PrAl2Si2 [P-3m1, no. 164] by r2SCAN meta-GGA => EFG tensor eigenvalue V$_{zz}$ for Al -0.26 ×10²¹ V/m², Al quadrupolar asymmetry parameter η$_{Q}$ 0.00, absolute value of the nuclear quadrupole coupling constant of aluminum 0.908 MHz, highest pure quadrupole resonance frequency of aluminum 0.272 MHz, EFG tensor eigenvalue V$_{zz}$ for Si -0.68 ×10²¹ V/m², Si quadrupolar asymmetry parameter η$_{Q}$ 0.00